## MgRhPdZn in F-43m
rSCAN results
unit-cell volume: 228.3 Å³
number of formula units Z: 4
volume per atom: 14.27 Å³

## Na₅TbMo₄O₁₆ in I4₁/a
r²SCAN results
unit cell volume (104 atoms): 1473 Å³

## NbPdS₃ in C2/m
r2SCAN+rVV10 results
cell volume V: 398.8 Å³
number of atoms in the cell: 20

## Nb₂VC₂ in R3m
r²SCAN results
conventional cell volume (hexagonal axes, Z = 3): 181.1 Å³
volume per atom: 12.07 Å³

## Pb3SSe2 in Immm
r²SCAN results
unit cell volume (Z = 2): 342.3 Å³

## Mn₂VGe in I4/mmm
r²SCAN results
unit cell volume: 112.3 Å³
number of formula units Z: 2
volume per atom: 14.04 Å³

## Sr₂TaMoO₆ in P2₁/c
r2SCAN+U results
unit cell volume: 262.6 Å³
number of atoms in the cell: 20

## antifluorite Ir₂P
PBE results
cell volume: 174.7 Å³
number of atoms in the cell: 12

## TiNb₂N in P4/nmm
r²SCAN results
volume of the conventional unit cell: 112.6 Å³
number of formula units Z: 2
volume per atom: 14.07 Å³

## Cd₄SSe₃ in Pm
LDA results
volume of the unit cell: 211.8 Å³
number of formula units Z: 1

## Ti₄TaGe₃ in I4/mcm
r²SCAN results
unit cell volume (32 atoms): 516.2 Å³

## RbV2S2O in P4/mmm
HSE06 results
unit-cell volume (Z = 1): 114.2 Å³

## LiHg2TlTe4 in I-42m
SG4 results
unit-cell volume (16 atoms): 541.8 Å³
volume per atom: 33.87 Å³

## Y₅Ga₃ in P6₃/mcm
r²SCAN results
volume of the conventional unit cell (16 atoms): 424.5 Å³

## Nb₂CN in P3̄m1
r²SCAN results
unit cell volume (Z = 3): 131.2 Å³

## MoBeB₂ in C2/m
PBE results
unit-cell volume: 69.44 Å³
number of atoms in the cell: 8

## fcc Ca in Fm3̄m
vdW-DF-cx results
conventional cell volume: 163.0 Å³
number of atoms in the cell: 4

## NdZnSb₂ in P4/nmm
r2SCAN+rVV10 results
unit cell volume (8 atoms): 203.0 Å³

## TiHf in Pmma
PET-OMat-S (machine-learned potential) results
volume of the conventional unit cell: 79.64 Å³
number of formula units Z: 2
volume per atom: 19.91 Å³

## CrMoCN in P6̄m2
r²SCAN results
volume of the unit cell (Z = 2): 73.10 Å³
volume per atom: 9.138 Å³

## vacancy-ordered double perovskite Rb₂PdCl₆
r2SCAN+rVV10 results
unit cell volume: 939.2 Å³
number of formula units Z: 4

## MnCo₅Pt₂ in I4/mmm
PBEsol results
unit-cell volume: 190.1 Å³
number of atoms in the cell: 16

## Nb₂V₃Al in R3̄m
PBEsol results
unit-cell volume (hexagonal axes, 18 atoms): 267.7 Å³

## ZrHf₃Si₃Ge in Pm
SG4 results
unit cell volume: 136.3 Å³
number of formula units Z: 1